First-principles data

WC predicts that Mn2AlZn in P4/mmm, no. 123 (remark: other calculations of this phase find no net moment) has a magnetic moment of 5.34 μB/formula unit.
DFT-r2SCAN gives Cr2S3 in R-3c, no. 167 a magnetic moment of 6.0 μB/formula unit.
DFT-PBEsol predicts that AgNi in P-3m1, no. 164 (remark: doubtful; another spin order may be lower) has a magnetic moment of 0.55 μB/formula unit.
vdW-DF-cx predicts that TaTe5 in Cmcm has a magnetic moment of 0.00 μB/formula unit.
r²SCAN+rVV10 predicts that HfTiSe4 in P2/m, no. 10 has a magnetic moment of 0.00 μB/formula unit.
DFT-r2SCAN predicts that anti-La2O3-type Mg3N2 has a magnetic moment of 0.00 μB/formula unit.
DFT-r2SCAN predicts that Zr3TaC4 in C2/m, no. 12 has a magnetic moment of 0.00 μB/formula unit.
r²SCAN+rVV10 predicts that Bi2Sn3Se6 in R-3m has a magnetic moment of 0.00 μB/formula unit.
DFT-r2SCAN predicts that CaPd2Ga2 in P4/nmm has a magnetic moment of 0.00 μB/formula unit.
DFT-r2SCAN gives FeZnGe2O6 in R3, no. 146 (remark: another spin order may be lower) a magnetic moment of 4.01 μB/formula unit.
DFT-r2SCAN gives norsethite BaMg(CO3)2 in R-3c, no. 167 a magnetic moment of 0.00 μB/formula unit.
PBE+U predicts that GdAg3B in Pm-3m (remark: another spin order may be lower) has a magnetic moment of 7.50 μB/formula unit.
r²SCAN+rVV10 predicts that LiIr4Bi12 in Im-3, no. 204 has a magnetic moment of 0.00 μB/formula unit.
DFT-r2SCAN gives FeCoSi in Pnma, no. 62 a magnetic moment of 3.0 μB/formula unit.
DFT-PBEsol predicts that NbMnB4 in Pmmm, no. 47 has a magnetic moment of 0.00 μB/formula unit.
r²SCAN+U predicts that MgV3O6 in P1, no. 1 has a magnetic moment of 5.0 μB/formula unit.
DFT-r2SCAN gives AuIn3Bi in P4/nmm, no. 129 a magnetic moment of 0.00 μB/formula unit.
DFT-r2SCAN gives AgScHfO4 in Pmc21, no. 26 a magnetic moment of 0.00 μB/formula unit.
r²SCAN+rVV10 predicts that Ag3CoAl4 in P4/mmm, no. 123 (remark: another spin order may be lower) has a magnetic moment of 0.91 μB/formula unit.
DFT-r2SCAN gives FeCr3S6 in R-3, no. 148 a magnetic moment of 4.0 μB/formula unit.
optB86b-vdW predicts that KPd2Se3 in R-3m, no. 166 has a magnetic moment of 0.00 μB/formula unit.
DFT-r2SCAN gives La4Ce2CoSn2 in Amm2, no. 38 (remark: another spin order may be lower) a magnetic moment of 3.09 μB/formula unit.
r²SCAN+rVV10 predicts that chalcopyrite LiInSe2 has a magnetic moment of 0.00 μB/formula unit.
r²SCAN+rVV10 gives Mg14GeTe16 in Cmm2, no. 35 a magnetic moment of 0.00 μB/formula unit.